Calculated properties

We ran PBEsol on MnCoS3 (No. 11) and found that its unit cell volume is 143.8 Å³ and its number of formula units Z is 2. When Al5Cu2 (No. 139) is calculated with EAM (force field), the unit cell volume (14 atoms) is 201.6 Å³ and the volume per atom is 14.40 Å³.